DFT results

Within r²SCAN, hexagonal NbSi$_2$ is found to have a shortest Si–Si distance of 2.56 Å and a d$_{NN}$(Nb–Si) of 2.61 Å.
N on As's site next to interstitial H in zinc-blende GaAs (F-43m) was studied in r²SCAN (remark: the host may rearrange around N_As–H_i(-1)), where its association energy (positive = bound) for (N$_{\mathrm{As}}$-H$_{\mathrm{i}}$)$^{-}$ formed from N$_{\mathrm{As}}^{0}$ + H$_{\mathrm{i}}^{-}$ equals 1.02 eV.